Crystal & Functional & Remark & Result \\
\hline
amorphous Si2N2O & r²SCAN & a learned potential made the glass & low-frequency dielectric constant 6.31; electronic dielectric constant ε$_{∞}$ 3.33 \\
amorphous Sn77In17Al6 oxide & r²SCAN & a learned potential made the glass & ε$_{s}$ 15.329 \\
amorphous Hf89Nb11 oxide & r²SCAN & a learned potential made the glass & ε$_{s}$ 21.1 \\
a-HfAlSiON (28.4 at.% Hf, 4.2 at.% Al, 2.5 at.% Si, 59.1 at.% O and 5.8 at.% N) & r²SCAN & a learned potential made the glass & ε$_{s}$ 16.600 \\
amorphous Si65Y35 oxynitride with 54% N & r²SCAN & a learned potential made the glass & ε$_{s}$ 12.4 \\
a-ITO (In:Sn = 76:24) & r²SCAN & a learned potential made the glass & ε$_{s}$ 15.973 \\
amorphous Hf91Si9 oxide & r²SCAN & a learned potential made the glass & ε$_{s}$ 17.7 \\
a-SiC$_{0.087}$ (ρ = 2.266 g/cm³) & r²SCAN & a learned potential made the glass & ε$_{s}$ 16.726 \\
amorphous Ge38Sb6Te29Se27 & r²SCAN & a learned potential made the glass & ε$_{s}$ 23.621 \\
amorphous tin hafnium indium oxide (Sn$_{0.66}$Hf$_{0.18}$In$_{0.16}$O$_{1.92}$) & r²SCAN & a learned potential made the glass & ε$_{s}$ 15.457 \\
amorphous titanium tantalum oxide (Ti$_{0.75}$Ta$_{0.25}$O$_{2.125}$) & r²SCAN & a learned potential made the glass & ε$_{s}$ 25.810 \\
amorphous As29S71 & r²SCAN & a learned potential made the glass & ε$_{s}$ 7.447 \\